Computed values

compound & space group & functional & result \\
\hline
rhombohedral MnHfBr₆ & R-3, No. 148 & r2SCAN meta-GGA & volume of the unit cell (hexagonal axes) 694.0 Å³; number of atoms in the cell 24; volume per atom 28.92 Å³ \\
EuMgHg10Se4S8 & P1 & r²SCAN+rVV10 & volume of the conventional unit cell 623.5 Å³; number of atoms in the cell 24; volume per atom 25.98 Å³ \\
rhombohedral LaCuO₃ & R-3c, No. 167 & r2SCAN meta-GGA & cell volume V (hexagonal axes, 30 atoms) 344.4 Å³ \\
rhombohedral ScTiGa₂O₆ & R3, No. 146 & DFT (PBEsol) & volume of the conventional unit cell (hexagonal axes, 30 atoms) 313.4 Å³ \\
monoclinic Ta₂NbSe₂Te₄ & Cm, No. 8 & optB88-vdW & conventional cell volume (Z = 2) 474.1 Å³; volume per atom 26.34 Å³ \\
cubic ScZr₃N₄ & Pm-3m, No. 221 & DFT (PBEsol) & unit cell volume (Z = 1) 92.96 Å³; volume per atom 11.62 Å³ \\
trigonal AgTlGeCl₆ & P312, No. 149 & AM05 & cell volume 262.2 Å³; number of atoms in the cell 9; volume per atom 29.14 Å³ \\
orthorhombic Co₂PtCu₃ & Amm2, No. 38 & EAM (force field) & unit cell volume (12 atoms) 140.4 Å³ \\